Simulation summary

At the EAM (force field) level, MgPd3Pt2 [P-3m1] shows a min. optical phonon freq. at Γ (imag. as negative) of 64.92 1/cm.
At the r²SCAN level, Sr2La2MgRu3O12 [P1] shows a second-order elastic constant C24 of 2.6 GPa, a second-order elastic constant C25 of 2.3 GPa, a second-order elastic constant C26 of 0.0 GPa, a second-order elastic constant C34 of -1.8 GPa, a second-order elastic constant C35 of 3.1 GPa and a second-order elastic constant C36 of -0.6 GPa.
At the HSE level, Fr2CsSb [Fm-3m] shows a calculated VBM–CBM gap of 0.9 eV.
At the r2SCAN and PBEsol+U level, Mn2Hf3S8 [C2/m] shows a frequency ω of the strongest infrared-active mode of 180 1/cm, an integrated intensity of the strongest infrared absorption band of 2619 km/mol, a total integrated IR intensity of 8083 km/mol and a maximum polar LO phonon wavenumber of 367 1/cm.
According to r²SCAN, the beryllium-phosphorus pair (Be_In–P_In) in zincblende InP has a ΔE relative to the closest pair (lowest found, q = +1, d = 5.91 Å) of 0.02 eV.
At the r2SCAN+rVV10 level, a film of Zn(0001) on CoSi2(111) shows an ideal work of separation of 1.88 J/m^2, a work of adhesion (lesser of the work of separation and twice the metal surface energy) of 1.15 J/m^2, an equilibrium contact angle of 0 degrees and an interface spacing of 2.29 Å.
According to r²SCAN, Mg7Zn3 [C2/m] has a DOS(E_F) of 0.34 per eV per atom.
According to r2SCAN+rVV10, C12H17Cl3N2Pd [P-1] has a m_e* at 13° from the (010) plane normal of 6.4 m0, an effective electron mass at 15° to the [10−1] direction of 18 m0 and an effective mass of conduction electrons along a direction inclined 19° to the reciprocal lattice vector a* of 33 m0.
According to r²SCAN, Y2Co2Ru [C2/c] (remark: metallic, and in good metals electrons carry most of the heat) has a B/G of 2.99, a longitudinal wave velocity of 4.49 km/s, a v_t of 2.16 km/s, a Debye velocity of 2.43 km/s, a Debye temperature T_D of 274 K and a glass limit of κ_lat of 0.70 W m-1 K-1.
At the HSEsol level, BaAuIn2Ge [I4mm] shows a calculated VBM–CBM gap of 0.0 eV.
According to DD-RSH-CAM, a phosphorus dopant on a silicon site (P_Si) in orthorhombic BaSiO3 has a trap level E_t − E_v (1+/1-) of 6.83 eV and a trap depth E_c − E_t (1+/1-) of 1.78 eV.
At the r²SCAN level, PtRuO4 [P21/c] shows a second-order elastic constant C46 of -57.4 GPa.